{"formula": "L12 hafnium trialuminide", "sg": "Pm3̄m", "xc": "r²SCAN", "first-neighbor distance r(Hf–Al) [Å]": 2.87}
{"formula": "AgGaAt₄", "sg": "I4̄", "xc": "r²SCAN+rVV10", "first-neighbor distance r(Ga–At) [Å]": 2.67, "first-neighbor distance r(Ag–At) [Å]": 2.90}
{"formula": "Co₂IrAl₃", "sg": "P4/mmm", "xc": "r²SCAN", "first-neighbor distance r(Co–Al) [Å]": 2.47, "first-neighbor distance r(Ir–Al) [Å]": 2.57}
{"formula": "ScPd₂Si", "sg": "Pnma", "xc": "r²SCAN", "first-neighbor distance r(Pd–Si) [Å]": 2.43, "first-neighbor distance r(Sc–Si) [Å]": 2.81}
{"formula": "SmAuBi₂", "sg": "P4/nmm", "xc": "r²SCAN+rVV10", "first-neighbor distance r(Au–Bi) [Å]": 2.97, "Bi–Bi nearest-neighbor distance [Å]": 3.25, "first-neighbor distance r(Sm–Au) [Å]": 3.27}
{"formula": "NpIrAl₄Si₂", "sg": "P4/mmm", "xc": "r²SCAN", "Si–Si nearest-neighbor distance [Å]": 2.26, "first-neighbor distance r(Ir–Al) [Å]": 2.50, "first-neighbor distance r(Np–Si) [Å]": 3.17}
{"formula": "Ba3CaAu", "sg": "Pm-3m", "xc": "r²SCAN", "first-neighbor distance r(Ba–Au) [Å]": 3.23, "first-neighbor distance r(Ba–Ca) [Å]": 4.57}
{"formula": "vacancy-ordered double perovskite Rb2SnBr6", "sg": "Fm-3m", "xc": "r²SCAN+rVV10", "first-neighbor distance r(Sn–Br) [Å]": 2.61, "first-neighbor distance r(Rb–Br) [Å]": 3.74}
{"formula": "Cs₂NaMnO₄", "sg": "P2₁/m", "xc": "r²SCAN+U", "first-neighbor distance r(Mn–O) [Å]": 1.69, "first-neighbor distance r(Na–O) [Å]": 2.32, "first-neighbor distance r(Cs–O) [Å]": 3.04}
{"formula": "BaCoGa", "sg": "P4/nmm", "xc": "r²SCAN+rVV10", "first-neighbor distance r(Co–Ga) [Å]": 2.39, "first-neighbor distance r(Ba–Co) [Å]": 3.38}
{"formula": "BaPd₆Au₆", "sg": "Immm", "xc": "r²SCAN", "Pd–Pd nearest-neighbor distance [Å]": 2.71, "first-neighbor distance r(Pd–Au) [Å]": 2.72, "Au–Au nearest-neighbor distance [Å]": 2.78, "first-neighbor distance r(Ba–Au) [Å]": 3.21}
{"formula": "MoPdPt₄", "sg": "C2/m", "xc": "r²SCAN", "Pt–Pt nearest-neighbor distance [Å]": 2.71, "first-neighbor distance r(Mo–Pt) [Å]": 2.76, "first-neighbor distance r(Pd–Pt) [Å]": 2.76}
{"formula": "Y₂Zn₆Al", "sg": "C2/m", "xc": "r²SCAN", "Zn–Zn nearest-neighbor distance [Å]": 2.51, "first-neighbor distance r(Zn–Al) [Å]": 2.54, "first-neighbor distance r(Y–Zn) [Å]": 2.99}
{"formula": "SrRhP", "sg": "P213", "xc": "r²SCAN", "first-neighbor distance r(Rh–P) [Å]": 2.28, "first-neighbor distance r(Sr–P) [Å]": 3.11}
{"formula": "Ba₂Ag₃AuSn₄", "sg": "P4̄m2", "xc": "r²SCAN", "first-neighbor distance r(Ag–Sn) [Å]": 2.78, "first-neighbor distance r(Au–Sn) [Å]": 2.80, "first-neighbor distance r(Ba–Sn) [Å]": 3.68}
{"formula": "monazite-type calcium sulfate", "sg": "P2₁/c", "xc": "r²SCAN", "first-neighbor distance r(S–O) [Å]": 1.47, "first-neighbor distance r(Ca–O) [Å]": 2.42}
{"formula": "Ta6NbCo6", "sg": "R-3m", "xc": "r²SCAN", "Co–Co nearest-neighbor distance [Å]": 2.41, "first-neighbor distance r(Nb–Co) [Å]": 2.52, "Ta–Ta nearest-neighbor distance [Å]": 2.61, "first-neighbor distance r(Ta–Co) [Å]": 2.67}
{"formula": "BaPdH₂Cl₈", "sg": "P1̄", "xc": "r²SCAN+rVV10", "first-neighbor distance r(H–Cl) [Å]": 1.33, "first-neighbor distance r(Pd–Cl) [Å]": 2.32, "first-neighbor distance r(Ba–Cl) [Å]": 3.18}
{"formula": "ScPt2Al", "sg": "Pmmm", "xc": "r²SCAN", "first-neighbor distance r(Pt–Al) [Å]": 2.63, "first-neighbor distance r(Sc–Pt) [Å]": 2.89}
{"formula": "C₈H₁₆N₂NiS₂", "sg": "C2/c", "xc": "r²SCAN+rVV10", "first-neighbor distance r(H–C) [Å]": 1.09, "first-neighbor distance r(N–C) [Å]": 1.48, "first-neighbor distance r(C–S) [Å]": 1.84, "first-neighbor distance r(N–Ni) [Å]": 1.92}
{"formula": "LaCrFeC₂", "sg": "I4̄m2", "xc": "r²SCAN", "first-neighbor distance r(Cr–C) [Å]": 1.99, "first-neighbor distance r(Fe–C) [Å]": 1.99, "first-neighbor distance r(La–C) [Å]": 2.99}
{"formula": "K₂LiEuI₆", "sg": "Fm3̄m", "xc": "r²SCAN+rVV10", "first-neighbor distance r(Li–I) [Å]": 2.88, "first-neighbor distance r(Eu–I) [Å]": 3.06, "first-neighbor distance r(K–I) [Å]": 4.20}
{"formula": "Sr₂Pb₂GdCu₃O₈", "sg": "P4/mmm", "xc": "r²SCAN+U", "first-neighbor distance r(Cu–O) [Å]": 1.86, "first-neighbor distance r(Pb–O) [Å]": 2.15, "first-neighbor distance r(Gd–O) [Å]": 2.42, "first-neighbor distance r(Sr–O) [Å]": 2.57}
{"formula": "CuPd₂F₆", "sg": "C2/c", "xc": "r²SCAN+rVV10", "first-neighbor distance r(Cu–F) [Å]": 1.89, "first-neighbor distance r(Pd–F) [Å]": 1.98}
{"formula": "Sc₃Au₂Ga", "sg": "P4/mmm", "xc": "r²SCAN", "first-neighbor distance r(Sc–Au) [Å]": 2.89, "first-neighbor distance r(Sc–Ga) [Å]": 2.91}
{"formula": "Tl₃U₃TcS₈", "sg": "R3̄m", "xc": "r²SCAN+rVV10", "first-neighbor distance r(Tc–S) [Å]": 2.52, "first-neighbor distance r(U–S) [Å]": 2.73, "first-neighbor distance r(Tl–S) [Å]": 3.16}
{"formula": "Lu₂Ni₂₁B₆", "sg": "Fm3̄m", "xc": "r²SCAN", "first-neighbor distance r(Ni–B) [Å]": 2.08, "Ni–Ni nearest-neighbor distance [Å]": 2.37, "first-neighbor distance r(Lu–Ni) [Å]": 2.51}
{"formula": "Cs₂Mo₁₅S₁₉", "sg": "R3̄c", "xc": "r²SCAN", "first-neighbor distance r(Mo–S) [Å]": 2.40, "first-neighbor distance r(Cs–S) [Å]": 3.33}
{"formula": "La2HgI6", "sg": "P-31m", "xc": "r²SCAN+rVV10", "first-neighbor distance r(La–I) [Å]": 3.17, "first-neighbor distance r(Hg–I) [Å]": 3.64}
{"formula": "Mg₂ZrCu", "sg": "I4/mmm", "xc": "r²SCAN", "first-neighbor distance r(Zr–Cu) [Å]": 2.70, "first-neighbor distance r(Mg–Cu) [Å]": 2.77, "Mg–Mg nearest-neighbor distance [Å]": 3.14}
{"formula": "Mg₈Mn", "sg": "I4/mmm", "xc": "r²SCAN", "Mg–Mg nearest-neighbor distance [Å]": 3.03, "first-neighbor distance r(Mg–Mn) [Å]": 3.07}
{"formula": "CaIrGe₂Si", "sg": "I4mm", "xc": "r²SCAN", "first-neighbor distance r(Ir–Si) [Å]": 2.28, "first-neighbor distance r(Ir–Ge) [Å]": 2.46, "first-neighbor distance r(Ca–Si) [Å]": 3.22}